C8H8BrNO4S in P-1 by r2SCAN+rVV10 => theoretical least direct gap 3.93 eV
Nb2O5 in P21/m by GW (G0W0 from r2SCAN) => theoretical least direct gap 4.62 eV, quasiparticle weight at valence top 0.75, quasiparticle weight at conduction bottom 0.79, theoretical band gap with spin-orbit coupling 4.43 eV, theoretical least direct gap with spin-orbit coupling 4.62 eV [experiment: Nb2O5 (orthorhombic, Pbam): band gap = 3.5 eV; Nb2O5 (phase not stated): band gap = 3.4 eV (approximate)]
C24H35I2NO5 in P1 by HSE06 hybrid DFT => theoretical least direct gap 4.44 eV, theoretical band gap with spin-orbit coupling 4.19 eV, theoretical least direct gap with spin-orbit coupling 4.19 eV
ClF4LiPu in C2/m by HSE06 hybrid DFT => theoretical least direct gap 2.85 eV
As4Ca3Cu2Zn2 in P-3m1 by r2SCAN meta-GGA => theoretical least direct gap 0.21 eV
HoLiS2 in R-3m by GW (G0W0 from r2SCAN) (remark: 4f levels left out) => theoretical least direct gap 4.71 eV, quasiparticle weight at valence top 0.78, quasiparticle weight at conduction bottom 0.81
CdCs2HP in P21/m by r2SCAN+rVV10 => theoretical least direct gap 1.89 eV
AsLiO6Pu in P-1 by HSE06 hybrid DFT => theoretical least direct gap 3.41 eV
Am5As2ClO10 in C2/m by HSE06 hybrid DFT => theoretical least direct gap 2.71 eV
BaCl3Li in Pm-3m by r2SCAN meta-GGA => theoretical least direct gap 4.87 eV
GeK2S2Se in P-1 by HSE06 hybrid DFT => theoretical least direct gap 3.26 eV, theoretical band gap with spin-orbit coupling 3.24 eV
Cl3Ti in C2/m by r2SCAN+U+rVV10 => theoretical least direct gap 1.74 eV